Simulation summary

We ran DFT-r2SCAN on a strontium-on-lanthanum substitution in a-O-La (40 at.% La, balance O) (averaged over sites, Fermi level at the valence band maximum, referenced to fcc Sr and double-hcp La) (remark: the same calculation in HSE06 failed its lab check; a learned potential made the glass) and found that its defect formation energy E$_f$ in the 0 charge state is 3.66 eV and its defect formation energy E$_f$ in the -1 charge state is 3.76 eV.
When a hydrogen-on-oxygen substitution in a-Al-O-N (42.9 at.% O and 14.3 at.% N, balance Al) (arithmetic mean over sites, Fermi level at E$_V$, with respect to molecular H$_2$ and molecular O$_2$) is calculated with DFT-r2SCAN (remark: the same calculation in HSE06 failed its lab check in oxides; a learned potential made the glass), the defect formation energy E$_f$ in the +1 charge state is 3.33 eV, the defect formation energy E$_f$ in the 0 charge state is 6.59 eV and the defect formation energy E$_f$ in the -1 charge state is 9.28 eV.
When a sodium-on-aluminum substitution in a-O-Al (40 at.% Al, balance O) (site average, Fermi energy at the valence-band edge, relative to body-centred cubic sodium and face-centred cubic aluminum) is calculated with DFT-r2SCAN (remark: the same calculation in HSE06 failed its lab check; a learned potential made the glass), the defect formation energy E$_f$ in the 0 charge state is 7.46 eV, the defect formation energy E$_f$ in the -1 charge state is 7.94 eV and the defect formation energy E$_f$ in the -2 charge state is 8.72 eV.
When a sulfur-on-gallium substitution in a-O-Ga (40 at.% Ga, balance O) (mean over sites, Fermi level at the valence band's top, against orthorhombic S8 and α-Ga) is calculated with DFT-r2SCAN (remark: the same calculation in HSE06 failed its lab check; a learned potential made the glass), the defect formation energy E$_f$ in the +3 charge state is -0.99 eV, the defect formation energy E$_f$ in the +2 charge state is 1.62 eV, the defect formation energy E$_f$ in the +1 charge state is 1.99 eV and the defect formation energy E$_f$ in the 0 charge state is 4.81 eV.
When Ta on Si's site in amorphous Si4O5N2 (mean over sites, Fermi level at the valence band's top, against bcc Ta and Si) is calculated with DFT-r2SCAN (remark: the same calculation in HSE06 failed its lab check in oxides; a learned potential made the glass), the defect formation energy E$_f$ in the +1 charge state is -0.20 eV, the defect formation energy E$_f$ in the 0 charge state is 2.24 eV and the defect formation energy E$_f$ in the -1 charge state is 5.38 eV.
We ran DFT-HSE06 on an oxygen-site vacancy in a-O-Ti (33.3 at.% Ti, balance O) (mean of the individual site values, E$_F$ at the valence band top, Δμ = 0 relative to the O$_2$ molecule) (remark: this method failed its lab check; a learned potential made the glass) and found that its defect formation energy E$_f$ in the +2 charge state is -3.47 eV.
We ran DFT-r2SCAN on Au on Y's site in amorphous Y2O3 (mean over sites, Fermi level at the valence band's top, against fcc Au and hcp Y) (remark: the same calculation in HSE06 failed its lab check; a learned potential made the glass) and found that its defect formation energy E$_f$ in the +1 charge state is 8.82 eV, its defect formation energy E$_f$ in the 0 charge state is 9.20 eV, its defect formation energy E$_f$ in the -1 charge state is 11.10 eV and its defect formation energy E$_f$ in the -2 charge state is 12.47 eV.
When an arsenic-on-tungsten substitution in a-O-W (25 at.% W, balance O) (mean over sites, Fermi level at the valence band's top, against black As and bcc W) is calculated with DFT-r2SCAN (remark: the same calculation in HSE06 failed its lab check; a learned potential made the glass), the defect formation energy E$_f$ in the 0 charge state is 5.95 eV, the defect formation energy E$_f$ in the -1 charge state is 6.36 eV, the defect formation energy E$_f$ in the -2 charge state is 9.12 eV and the defect formation energy E$_f$ in the -3 charge state is 11.13 eV.
When Gd on Ta's site in amorphous Ta2O5 (mean over sites, Fermi level at the valence band's top, against hcp Gd and bcc Ta) is calculated with DFT-r2SCAN (remark: the same calculation in HSE06 failed its lab check; a learned potential made the glass), the defect formation energy E$_f$ in the 0 charge state is 2.16 eV, the defect formation energy E$_f$ in the -1 charge state is 3.51 eV and the defect formation energy E$_f$ in the -2 charge state is 4.31 eV.
When interstitial Ag in amorphous Al2SiO5 (mean over sites, Fermi level at the valence band's top, against fcc Ag) is calculated with DFT-r2SCAN (remark: the same calculation in HSE06 failed its lab check; a learned potential made the glass), the defect formation energy E$_f$ in the +2 charge state is -0.55 eV, the defect formation energy E$_f$ in the +1 charge state is -0.98 eV, the defect formation energy E$_f$ in the 0 charge state is 2.64 eV and the defect formation energy E$_f$ in the -1 charge state is 5.96 eV.
When O on N's site in amorphous AlN (mean over sites, Fermi level at the valence band's top, against O2 molecules and N2 molecules) is calculated with DFT-r2SCAN (remark: the same calculation in HSE06 failed its lab check in oxides; a learned potential made the glass), the defect formation energy E$_f$ in the +1 charge state is -4.03 eV, the defect formation energy E$_f$ in the 0 charge state is -1.74 eV and the defect formation energy E$_f$ in the -1 charge state is 0.58 eV.